| formula | space group | case | theory | remark | E_form [eV/atom] | observed |
|---|---|---|---|---|---|---|
| CuSbS | Pmn21 | - | r2SCAN-L | doubtful: it includes the strain energy of another functional's geometry | -0.15 | - |
| FePaAsN | P4/nmm | - | r2SCAN | - | -1.26 | - |
| Ir₂ZnSe₄ | Fd3̄m | - | r2SCAN | - | -0.49 | - |
| HfCu₂Si | Cmcm | - | r2SCAN | - | -0.40 | - |
| IrRuFe₆ | P6̄m2 | 1/1 SL | SevenNet-0 (machine-learned potential) | - | -0.08 | - |
| Pd₃Ir₃ScY₅ | Imm2 | - | MACE-MPA-0 (machine-learned potential) | - | -0.88 | - |
| AlGa₃P₂As₂ | P3m1 | - | PBEsol | - | -0.39 | - |
| ScSmSi | I4/mmm | - | r2SCAN | doubtful: it includes the strain energy of another functional's geometry | -0.64 | - |
| NpPa₂AcO₈ | I4̄m2 | - | r2SCAN | - | -3.86 | - |
| Ni₅Mn | Cmmm | - | r2SCAN+rVV10 | - | -0.14 | - |
| U₂LiCs₃Te₆ | C2/m | - | r2SCAN+rVV10 | - | -1.20 | - |
| Ag₂V | P6/mmm | - | MS2 | not the ground state; doubtful: it includes the strain energy of another functional's geometry | 0.41 | - |
| PtBiTeO₆ | P3̄1c | - | r2SCAN | - | -0.92 | - |
| Ga₂InRuSc₄ | R3̄m | - | r2SCAN | - | -0.61 | - |
| CdNaCl₃ | R3̄ | - | r2SCAN+rVV10 | - | -1.71 | - |
| MnLaSb₃ | Pbcm | - | r2SCAN+rVV10 | - | -0.71 | - |
| Be₇MgGe₈N₁₆ | P1 | - | r2SCANh | - | -0.75 | - |
| SnMn₄C₂As | P6̄m2 | - | HSE06 | not the ground state; doubtful | 0.23 | - |
| (Gd₀.₁₂₅La₀.₈₇₅)₂Sn₂O₇ | Fd3̄m | chemically disordered alloy | r2SCAN | - | -2.81 | - |
| AgPdRhHf | Pmmm | - | SOGGA | - | -0.63 | - |
| Ba2Ga4Te3Se5 | Pm | - | r2SCAN | - | -1.15 | - |
| Y₅N | R3̄m | - | r2SCAN | - | -0.58 | - |
| RuHfCa₂O₆ | Cc | - | r2SCAN | - | -2.85 | - |
| Ga₃ZnY₃Ge₂ | P6̄2m | - | r2SCAN | - | -0.68 | - |
| ZnCaP | C2/m | - | PBEsol+D3(BJ) | - | -0.80 | - |
| trinickel phosphide | I4̄ | - | r2SCAN | - | -0.43 | formation enthalpy = -220.1 kJ/mol (tetragonal, 298 K) |
| PtZr₃S₆Se₂ | C2/m | - | rev-vdW-DF2 | - | -1.26 | - |
| ordered Ta₀.₅Nb₂.₅W₂ | P4/mmm | - | r2SCAN | - | -0.02 | - |
| LiCo2Ga3 | P-3m1 | - | r2SCAN | - | -0.19 | - |
| ZnCu₃Rb₂F₁₂ | R3̄m | - | r2SCAN | - | -2.23 | - |
| Ge₂Si | I4/mmm | initially MoSi₂-type | PET-MAD-S 1.6 (machine-learned potential) | - | 0.62 | - |
| La4Cu3MoO12 | P21/m | - | r2SCAN | - | -2.57 | - |